DFT results

Formula & Space group & System & Functional & Remark & Result \\
\hline
Sr2AgAu & Pmc21 & - & r2SCAN & - & Im ε_inter at ħω = 0.5 eV 40; Im ε_inter at ħω = 0.75 eV 43; Im ε_inter at ħω = 1 eV 40; Im ε_inter at ħω = 1.25 eV 21; Im ε_inter at ħω = 1.5 eV 15; Im ε_inter at ħω = 2 eV 8.8 \\
Mo-Al compound Mo₃Al₈ & C2/m & - & r²SCAN + SOC & The undoped crystal's own electrons and holes change the coefficient by 10 μV/K or more up to 10²⁰ per cm³ at 300 K, up to 10²¹ at 600 K and up to 10²¹ at 900 K, and the second set's often at heavier doping and lower temperature too. Those values, of which some even have their sign reversed, hang on the overlap, and on giving electrons and holes the same relaxation time. HSE06 gives these bands a gap of 0.18 eV & σ/τ (undoped, 300 K) 5.3 ×10¹⁸ per Ω m s; σ/τ (undoped, 600 K) 8.9 ×10¹⁸ per Ω m s; σ/τ (undoped, 900 K) 13 ×10¹⁸ per Ω m s \\
TaMoMn4 & P63mc & - & r2SCAN & - & cell volume per atom 14 A^3/atom \\
LiNbCl6 & R-3 & Dy on Li's site & r²SCAN+rVV10 with HSE06 band edges & further charges may be stable; The perfect crystal gains by a distortion that a defect or a carrier set off in another calculation, so it is probably unstable at 0 K, and these numbers are for the undistorted form & PL band width W(300 K) for hole capture by the +1 state 0.41 eV \\
platinum lead silicide (Pt₂PbSi₂) & P6₃/mmc & - & LDA & - & electronic DOS in a window of about ±0.2 eV centered on the Fermi energy 0.357 states/eV per atom \\
lithium yttrium chloride (Li₂YCl₅) & Cmcm & - & HSE06 & - & computed bandgap 5.7 eV \\
NbTaSrBa₃O₉ & P3m1 & - & r2SCAN & doubtful: two programs disagree under PBEsol & average electron effective mass 0.94 m_0 \\
In₂Ba₃Te₂S₄ & Imm2 & - & r2SCAN & - & ρ 4.63 g/cm^3; energy relative to the most stable decomposition products 39 meV atom⁻¹; energy of cohesion 4.09 eV per atom \\